compound, method, remark, harmonic Allen-Feldman heat conductivity at 300 K [W/mK], thermal diffusivity D at T = 300 K [mm²/s]
amorphous Al68Hf32 oxide, r2SCAN+rVV10, a learned potential made the glass; this method failed its lab check; its conductivities tend to be low, 1.01, 0.402
amorphous Ti₀.₆₅Al₀.₃₅O₁.₈₂, r2SCAN+rVV10, a learned potential made the glass; this method failed its lab check; its conductivities tend to be low, 1.26, 0.488
amorphous As₀.₄₄Se₀.₃₆Ge₀.₂, r2SCAN+rVV10, a learned potential made the glass; this method failed its lab check; its conductivities tend to be low, 0.157, 0.113
amorphous Te₀.₈₂Si₀.₁₂Se₀.₀₆, r2SCAN+rVV10, a learned potential made the glass; this method failed its lab check; its conductivities tend to be low, 0.121, 0.110